Calculated properties

Task: estimate the r²SCAN result for V3FeGa2 (space group Cmmm, #65).
Answer: hull distance 59 meV/atom, cohesive energy of the solid 4.26 eV/atom, DOS at the Fermi level 0.43 per eV per atom, γ_band 6.00 mJ/(mol K²) and density 7.04 g/cm3

Q: What does PET-OMat, harmonic, at constant volume, on a structure that the potential relaxed and DFT didn't give for Y2IrO5 (space group C2/m, #12)?
A: The harmonic phonon heat capacity at 298 K calculated with a machine-learned potential is 158.4 J/(mol K).

Q: What does r²SCAN give for Y2CoSi (space group P2_1/m, #11)?
A: The hull distance is 88 meV/atom, the cohesive energy of the solid is 4.89 eV/atom, the DOS at the Fermi level is 0.49 per eV per atom, the γ_band is 4.68 mJ/(mol K²) and the density is 5.10 g/cm3.

Q: What does r2SCAN, quasi-harmonic to first order, at constant pressure, with the electrons' part, if any give for cadmium thioaluminate (CdAl2S4) (space group Cmcm, #63)?
A: The heat capacity at constant pressure at 300 K (r2SCAN) is 151.2 J/(mol K).

Task: estimate the PBEsol+DMFT result for ordered Hf0.5Ti0.5Fe2Al (space group P4/nmm, #129) (m/n superlattice, m = 2, n = 2).
Answer: γel 23.004 mJ/(mol K²)

Task: estimate the r²SCAN result for Hf4C2Sb (space group Cmcm, #63).
Answer: hull distance 76 meV/atom, cohesive energy of the solid 6.98 eV/atom, DOS at the Fermi level 0.26 per eV per atom, γ_band 4.20 mJ/(mol K²), density 12.32 g/cm3 and formation enthalpy with spin-orbit coupling -0.804 eV/atom

Task: estimate the r²SCAN result for TiCuZn (space group P4/nmm).
Answer: hull distance 85 meV/atom, cohesive energy of the solid 3.48 eV/atom, DOS at the Fermi level 0.29 per eV per atom, γ_band 2.04 mJ/(mol K²) and density 6.95 g/cm3

Q: What does PBEsol+DMFT give for PtCu5Ni (space group P1, #1)?
A: The γel is 8.806 mJ/(mol K²).

Q: What does r²SCAN give for Mn2Pd9Sn (space group P4/mmm, #123)?
A: The hull distance is 10 meV/atom, the cohesive energy of the solid is 4.28 eV/atom, the DOS at the Fermi level is 0.67 per eV per atom, the γ_band is 18.8 mJ/(mol K²), the density is 10.78 g/cm3 and the formation enthalpy with spin-orbit coupling is -0.396 eV/atom.

Task: estimate the PBEsol+DMFT result for T′-phase lanthanum cuprate (La2CuO4) (under biaxial strain of +1% in the (110) plane) (remark: doubtful: the run may have ended in a false, metastable or unconverged electronic or spin state).
Answer: γel 2.576 mJ/(mol K²)

Q: What does r2SCAN+rVV10 give for Ag2SnTeSe2 (space group Cmc2_1, #36)?
A: The phonon entropy at 50 K is 70.8 J/(mol K), the phonon entropy at 100 K is 138.6 J/(mol K), the phonon entropy at 200 K is 229.2 J/(mol K), the phonon entropy at 298 K is 286.2 J/(mol K), the phonon entropy at 600 K is 388.8 J/(mol K) and the phonon entropy at 1000 K is 465.0 J/(mol K).

Q: What does r2SCAN+rVV10 give for stannous sulfate (SnSO4) (space group Pnma, #62)?
A: The Cv (T = 50 K) is 30.6 J/(mol K), the Cv (T = 100 K) is 55.2 J/(mol K), the Cv (T = 200 K) is 82.8 J/(mol K), the Cv (T = 298 K) is 101.4 J/(mol K), the Cv (T = 600 K) is 130.2 J/(mol K) and the Cv (T = 1000 K) is 141.6 J/(mol K).

Q: What does r²SCAN give for CaPtSi2 (space group Cmcm, #63)?
A: The hull distance is 10 meV/atom, the cohesive energy of the solid is 5.13 eV/atom, the DOS at the Fermi level is 0.37 per eV per atom, the γ_band is 3.44 mJ/(mol K²), the density is 6.50 g/cm3 and the formation enthalpy with spin-orbit coupling is -0.855 eV/atom.

Task: estimate the PBEsol+DMFT result for beta-W-type Nb3In.
Answer: γel 21.316 mJ/(mol K²)

Task: estimate the r²SCAN result for ZrTaMo2 (space group Imm2, #44).
Answer: hull distance 93 meV/atom, cohesive energy of the solid 6.28 eV/atom, DOS at the Fermi level 0.78 per eV per atom, γ_band 7.36 mJ/(mol K²), density 10.94 g/cm3 and formation enthalpy with spin-orbit coupling -0.060 eV/atom

Task: estimate the PET-MAD, harmonic, at constant volume, on a structure that the potential relaxed and DFT didn't result for BaSrY2S5 (space group Cmcm).
Answer: harmonic phonon heat capacity at 298 K calculated with a machine-learned potential 209.7 J/(mol K)

Q: What does r2SCAN+rVV10 give for glassy As–Sb–Se (5 at.% As, 60 at.% Sb and 35 at.% Se) (remark: a learned potential made the glass)?
A: The vibrational entropy at 300 K is 5.53 k_B per atom and the vibrational zero-point energy is 20.4 meV/atom.

Task: estimate the PBEsol+DMFT result for CdTiAl2 (space group P4/mmm, #123).
Answer: γel 3.764 mJ/(mol K²)

Task: estimate the PET-OMAD-S (machine-learned potential) result for bismuth indate (BiInO3) (space group R3c, #161).
Answer: lowest zone-centre optic mode frequency (negative when imaginary) 81.67 cm^-1, linear CTE α_avg (300 K) 10.77 10⁻⁶/K, Grüneisen constant γ at 300 K 1.214, Cp at 300 K 107.05 J/(mol K) and 298.15 K entropy 129.65 J/(mol K)

Task: estimate the r²SCAN result for Sr3Ga2Si2 (space group Immm, #71).
Answer: hull distance 0.0 meV/atom, cohesive energy of the solid 3.50 eV/atom, DOS at the Fermi level 0.27 per eV per atom, γ_band 4.48 mJ/(mol K²) and density 4.04 g/cm3

Q: What does PBEsol+DMFT give for Mn14VCo (space group P4/mmm)?
A: The γel is 88.21 mJ/(mol K²).

Q: What does r2SCAN+U give for CsCrP2O7 (space group P2_1/c, #14)?
A: The Cv (T = 50 K) is 35 J/(mol K), the Cv (T = 100 K) is 77 J/(mol K), the Cv (T = 200 K) is 141 J/(mol K), the Cv (T = 298 K) is 180 J/(mol K), the Cv (T = 600 K) is 236 J/(mol K) and the Cv (T = 1000 K) is 258 J/(mol K).

Q: What does GGA-PBEsol give for BaAs (space group P-6m2, #187)?
A: The lowest zone-centre optic mode frequency (negative when imaginary) is 83.18 cm^-1, the linear CTE α_avg (300 K) is 11.60 10⁻⁶/K, the in-plane (⊥ c) coefficient of linear thermal expansion at 300 K is 10.41 10⁻⁶/K, the linear thermal expansion coefficient parallel to the c axis at 300 K is 13.97 10⁻⁶/K, the Grüneisen constant γ at 300 K is 0.966 and the Cp at 300 K is 49.24 J/(mol K).

Task: estimate the r2SCAN+rVV10 result for PaHBr2 (space group P6_3/mmc, #194).
Answer: hull distance 0.0 meV/atom, cohesive energy of the solid 4.32 eV/atom, DOS at the Fermi level 0.05 per eV per atom, γ_band 0.44 mJ/(mol K²), density 7.02 g/cm3 and formation enthalpy with spin-orbit coupling -1.261 eV/atom